Simulation summary

When KNaMnH9 (space group Pnma) is calculated with DFT-r2SCAN, the energy above hull (E_hull) is 0.0 meV per atom, the atomization energy per atom is 2.35 eV atom⁻¹ and the density ρ is 1.88 g/cm^3. We ran HSE06 with spin–orbit coupling on Al0.625Ga0.375As0.5625Sb0.4375/In0.5Ga0.5As0.875Sb0.125 on InP(001) and found that its conduction band lineup (In0.5Ga0.5As0.875Sb0.125 measured from Al0.625Ga0.375As0.5625Sb0.4375) is -0.992 eV, its valence band lineup (Al0.625Ga0.375As0.5625Sb0.4375 measured from In0.5Ga0.5As0.875Sb0.125) is -0.0915 eV, its calculated band gap of Al0.625Ga0.375As0.5625Sb0.4375 is 1.54 eV and its calculated band gap of In0.5Ga0.5As0.875Sb0.125 is 0.458 eV. We ran DFT-r2SCAN on ε-NNb and found that its average Bader volume of Nb is 11.1 Å3 and its average Bader volume of N is 10.6 Å3. When CrNaP2Se6 (space group No. 5) is calculated with r2SCAN+rVV10, the net magnetization is 0.15 T. When Cu3Mn4O12Sr (space group No. 204) (at 300 K) is calculated with r2SCAN+U, the cubic anharmonicity of the forces at classical thermal amplitudes as a percentage of the harmonic term is 15, the 100 × τ_4ph⁻¹/τ_total⁻¹ for heat-carrying modes is 3 and the percent of lattice heat conduction due to interband phonon tunneling is 3. We ran DFT-r2SCAN on CaMg4Cd2 (space group P42/mnm) and found that its magnetic moment is 0.00 μB/atom. We ran r2SCAN+rVV10 on Rb2GaAlS4 (space group Fddd) and found that its shortest Al–S bond length is 2.25 Å, its shortest Ga–S bond length is 2.28 Å and its shortest Rb–S bond length is 3.50 Å. We ran r2SCAN+rVV10 on Cl7Cu2K2 (space group No. 2) and found that its electron effective mass is 3.30 m_e. When ordered PbSe0.25Te0.75 (space group No. 65) is calculated with DFT (LDA), the cell volume per atom is 31.0 Å³ per atom. When HKO2Se (space group No. 11) is calculated with DFT-HSE06, the Debye temperature from elastic constants is 204.9 K. When FeGe2Sc (space group No. 55) is calculated with DFT-r2SCAN, the formation enthalpy is -0.48 eV atom⁻¹. We ran DFT-r2SCAN on Ir2RhZr4 (space group No. 166) and found that its absorption cross section per unit volume of a small sphere in water from 400 to 700 nm is 15 μm²/μm³ and its absorption cross section per unit volume of a small sphere in water from 700 to 1350 nm is 6.2 μm²/μm³. We ran DFT-r2SCAN on CaZr2Ir2 (space group I4/mmm) and found that its magnetic moment is 0.00 μB/atom. We ran r2SCAN+rVV10 on Ho3PaS8Tl3 (space group No. 166) (remark: 4f levels left out) and found that its energy above hull (E_hull) is 32 meV per atom, its density ρ is 6.47 g/cm^3, its non-4f contribution to the total magnetic moment is 0.00 μB per formula unit and its formation energy per atom including spin-orbit coupling is -1.711 eV atom⁻¹. We ran r2SCAN with HSE06 band edges on a V_{O} center in CLaO (space group No. 12) (in the growth that favours it most) (remark: further charges may be stable) and found that its E_f(q = +2, E_F = E_VBM) is -5.89 eV and its E_f(q = +1, E_F = E_VBM) is -2.90 eV. When Lu on Si's site in Cu2ZnSiTe2Se2 (space group C2) is calculated with a hydrogen-like model (on r2SCAN's band mass) (remark: a hydrogen-like estimate), the acceptor energy level E_A measured from the top of the valence band is 0.05 eV and the min(E_T − E_V, E_C − E_T) for the deepest defect level is 0.05 eV. We ran r2SCAN+U on Fe7O12Zn2 (space group No. 141) and found that its formation enthalpy is -1.68 eV atom⁻¹. We ran r2SCAN+rVV10 on body-centered cubic Ta (no spin) and found that its calculated E_g is 0.00 eV. As measured, Ta (Im-3m) has a band gap of 0 eV (a metal, no gap). We ran DFT-r2SCAN on a neutral V_{O} center in Ba8O24Ta7 (space group No. 156) (O-rich) and found that its formation enthalpy is 5.66 eV. When As4Ba5 (space group No. 64) is calculated with DFT-HSE06, the calculated minimum direct energy gap is 1.50 eV and the calculated electronic band gap E_g with SOC included is 1.14 eV. We ran DFT-r2SCAN on BaAuF6 (space group P-1) (at 300 K) and found that its 50% thermal conductivity accumulation frequency at 100 nm grain size is 54 cm^-1 and its 90% thermal conductivity accumulation frequency at 100 nm grain size is 203 cm^-1. We ran DFT-r2SCAN on Nb2Pd8Pt (space group No. 12) and found that its elastic constant C46 is 6.1 GPa. We ran r2SCAN+rVV10 on C10H12N2O3S (space group P-1) and found that its energy above hull (E_hull) is 331 meV per atom, its atomization energy per atom is 4.64 eV atom⁻¹ and its density ρ is 1.52 g/cm^3. When CaCuMg (space group No. 14) is calculated with DFT-r2SCAN, the product of resistivity and electron mean free path along the least favourable axis is 20.6 ×10⁻¹⁶ Ω m².